First-principles data

Within SevenNet-0 (machine-learned potential), cubic MgZrPdAg in F$\bar{4}$3m is found to have a unit cell volume of 295.2 Å³ and a number of atoms in the cell of 16.
Within r²SCAN, tetragonal BaCdPb$_{3}$ in I4mm is found to have a unit cell volume (Z = 2) of 339.1 Å³.
Within r2SCAN+U, monoclinic Mn$_{2}$VO$_{5}$ in C2/m is found to have a unit cell volume of 434.2 Å³ and a number of atoms in the cell of 32.
Within PET-OMAD-S (machine-learned potential), hexagonal CsRbNaAs in P6$_{3}$mc is found to have a unit cell volume (Z = 2) of 296.1 Å³ and a volume per atom of 37.01 Å³.
tetragonal copper(I) tetrabromoaluminate (CuAlBr$_{4}$) in I$\bar{4}$ was studied in AM05, where its unit cell volume (12 atoms) equals 361.5 Å³.
Within WC, trigonal Mg$_{3}$Se$_{2}$Te in P3m1 is found to have a unit cell volume of 345.2 Å³ and a number of atoms in the cell of 12.
Zn2HfSiO6 in R3 was studied in HSE, where its unit cell volume (hexagonal axes) equals 297.5 Å³ and its number of atoms in the cell equals 30.
rhombohedral Ni$_{3}$Te$_{4}$ in R$\bar{3}$m was studied in HSE, where its unit cell volume (hexagonal axes) equals 420.7 Å³ and its number of formula units Z equals 3.
rhombohedral BaCaF$_{2}$ in R$\bar{3}$m was studied in MS-B86bl, where its unit cell volume (hexagonal axes) equals 330.9 Å³, its number of formula units Z equals 3 and its volume per atom equals 27.58 Å³.
Within r²SCAN, Nb6PtAg in Pm-3 is found to have a unit cell volume of 140.3 Å³ and a number of atoms in the cell of 8.
CuGa5Te8 in P-42m was studied in r2SCAN+rVV10, where its unit cell volume (Z = 1) equals 416.1 Å³ and its volume per atom equals 29.72 Å³.
trigonal MgCd$_{2}$Te$_{3}$ in P$\bar{3}$m1 was studied in PET-OMat-S (machine-learned potential), where its unit cell volume (6 atoms) equals 169.2 Å³.
Ti6PdAu in Pm-3 was studied in optPBE-vdW, where its unit cell volume (Z = 1) equals 132.0 Å³.
Within vdW-DF3-opt1, Nb11Ru in Immm is found to have a unit cell volume (24 atoms) of 412.5 Å³ and a volume per atom of 17.19 Å³.
Within r²SCAN, monoclinic RuPS in P2$_{1}$/c is found to have a unit cell volume (Z = 4) of 180.1 Å³.
Within SevenNet-0 (machine-learned potential), cubic ScNi$_{2}$Sb in Fm$\bar{3}$m is found to have a unit cell volume of 241.8 Å³ and a number of formula units Z of 4.